tetragonal CaRh₂GaSi (space group I4mm) (at 5 gigapascals) was studied in PBEsol+DMFT, where its Sommerfeld coefficient equals 4.560 mJ/(mol K²). tetragonal Ni₃Ir₄ (space group I4/mmm) was studied in PBEsol+DMFT, where its Sommerfeld coefficient equals 26.782 mJ/(mol K²). Within PBEsol+DMFT, the (100) facet of orthorhombic La₂Cu₂O₅ (space group Pbam) (5.4 Å slab) is found to have a Sommerfeld coefficient of 10.584 mJ/(mol K²). Within PBEsol+DMFT, the (010) facet of orthorhombic TiW₂AgAl₅ (space group Fmm2) (6.7 Å slab) is found to have a Sommerfeld coefficient of 16.272 mJ/(mol K²). Within PBEsol+DMFT, hexagonal TiAlB₄ (space group P6/mmm) (ε_biax = +1.5% in the (112̄0) plane) is found to have a Sommerfeld coefficient of 3.138 mJ/(mol K²). Within PBEsol+DMFT, a sheet of CoSe (two layers, parallel, Se over Se) is found to have a Sommerfeld coefficient of 6.302 mJ/(mol K²). rhombohedral Ta₂CrFe₃ (space group R3̄m) was studied in PBEsol+DMFT, where its Sommerfeld coefficient equals 25.512 mJ/(mol K²). Within PBEsol+DMFT, rhombohedral Pd₃GeSe₅ (space group R3) is found to have a Sommerfeld coefficient of 5.265 mJ/(mol K²). Within PBEsol+DMFT, tetragonal PbVO₂H (space group P4/mmm) is found to have a Sommerfeld coefficient of 28.455 mJ/(mol K²). Within PBEsol+DMFT, a 2D slab of 1T-cobalt diselenide (CoSe2) (2 monolayers) is found to have a Sommerfeld coefficient of 5.346 mJ/(mol K²). Within PBEsol+DMFT, the (110) facet of cubic TiW₃ (space group Fm3̄m) (4.4 Å slab) is found to have a Sommerfeld coefficient of 10.168 mJ/(mol K²). LaNbP2 (space group R-3m) was studied in PBEsol+DMFT, where its Sommerfeld coefficient equals 4.028 mJ/(mol K²). Within PBEsol+DMFT, the (100) facet of tetragonal IrRh₂Zn (space group I4̄m2) (3.8 Å slab) is found to have a Sommerfeld coefficient of 14.080 mJ/(mol K²). Within PBEsol+DMFT, Ti4MoC4 (space group I4/m) is found to have a Sommerfeld coefficient of 10.224 mJ/(mol K²). FeB-type manganese monoboride (MnB) (space group Pnma) was studied in PBEsol+DMFT, where its Sommerfeld coefficient equals 19.544 mJ/(mol K²). Experimentally, it has a Sommerfeld coefficient of 5.48 mJ/(mol K²). Within PBEsol+DMFT, the (101̄1) facet of hcp nickel (Ni) (space group P6₃/mmc) (3.7 Å slab) is found to have a Sommerfeld coefficient of 43.68 mJ/(mol K²).